Calculated properties

| Crystal | Symmetry | System | Method | Phonon frequency below which 50% of the heat is carried for a grain size of 100 nm [cm⁻¹] | Phonon frequency below which 90% of the heat is carried for a grain size of 100 nm [cm⁻¹] |
|---|---|---|---|---|---|
| BiFeO3 | C2/c | at 300 K | r2SCAN+U | 67 | 295 |
| ThCu2P2 | P-3m1 | at 600 K | r2SCAN | 69 | 108 |
| Rb4Fe2O5 | C2/c | temp. 300 K | r2SCAN+U | 40 | 323 |
| HfZrSeS5 | Pm | at 300 K | r2SCAN+rVV10 | 68 | 162 |